Simulation summary

monoclinic Cs₂CuSe₂O₆ [C2/m, No. 12] was studied in r2SCAN, where its E_above_hull equals 53 meV/atom, its crystal binding energy relative to isolated atoms equals 3.69 eV/atom and its crystallographic density Dx equals 4.12 g/cm3. Within r2SCAN, hexagonal Cu₃Rh₂La [P6/mmm, No. 191] is found to have a R(450 nm) of 58 %, a R(550 nm) of 59 %, a R(633 nm) of 66 % and a R(650 nm) of 67 %. Within r2SCAN, tetragonal Zn₆CuSr [P4/mmm, No. 123] is found to have a calculated bandgap of 0.00 eV. The point defect Cl(S) in tetragonal ordered Hg₀.₅Zn₀.₅S [P-4m2, No. 115] (substituted fraction x = 1/16) was studied in HSE06, where its calculated largest spacing between adjacent energy levels near the Fermi level equals 1.442 eV and its calculated electronic gap between occupied and empty levels equals 0.000 eV. Within r2SCAN+rVV10, cubic bismuth arsenide [Fm-3m, No. 225] is found to have a plasma frequency ωp of 1.04 eV, a root mean square (RMS) electron velocity on the Fermi surface of 5.73 ×10⁵ m/s and a resistivity–mean free path product (ρλ) of 298 ×10⁻¹⁶ Ω m². rhombohedral CaTiS₃O₁₂ [R3c, No. 161] was studied in r2SCAN, where its one-dimensional r.m.s. amplitude of vibration of calcium atoms at 0 K equals 0.050 Å, its one-dimensional r.m.s. amplitude of vibration of titanium atoms at 0 K equals 0.040 Å, its one-dimensional r.m.s. amplitude of vibration of sulfur atoms at 0 K equals 0.043 Å and its one-dimensional r.m.s. amplitude of vibration of oxygen atoms at 0 K equals 0.066 Å. tetragonal Cu₂Ba [I4₁/amd, No. 141] was studied in r2SCAN, where its interband imaginary permittivity ε″ at 3 eV equals 8.2 and its interband imaginary permittivity ε″ at 5 eV equals 3.2. Within r2SCAN+rVV10, Fm-3m SrO(100) on P42/nmc HfO2(001) is found to have a W_sep of 0.951 J m-2, a shortest film–substrate distance of 2.56 Å and an interfacial dipole energy of -2.02 eV. Within TASK, tetragonal InNi₂U₂ [P4/mbm, No. 127] is found to have an electronic DOS in a window of about ±0.2 eV centered on the Fermi energy of 1.431 states/eV per atom, a spin polarisation near the Fermi level of 60.55 % and a maximum spin magnetic moment on a single atom of 2.197 μB. Within r2SCAN, tetragonal In₈PdCa₂ [P4/mmm, No. 123] is found to have a plasma frequency ωp of 5.34 eV, a root mean square (RMS) electron velocity on the Fermi surface of 8.20 ×10⁵ m/s, a resistivity–mean free path product (ρλ) of 15.2 ×10⁻¹⁶ Ω m², a plasma frequency along the direction where it is lowest of 4.65 eV, a maximum plasma frequency of 5.65 eV and a ρλ product along the best axis of 14.1 ×10⁻¹⁶ Ω m². Within r2SCAN, tetragonal SnY₂LaN [P4/mmm, No. 123] is found to have an Y–N nearest-neighbor distance of 2.42 Å, a La–N nearest-neighbor distance of 2.53 Å and a La–Sn nearest-neighbor distance of 3.42 Å. Within r2SCAN, tetragonal Ag₄MgCa₅ [P4/mmm, No. 123] is found to have a worst-axis resistivity scaling figure of merit ρ0 × λ of 14.2 ×10⁻¹⁶ Ω m².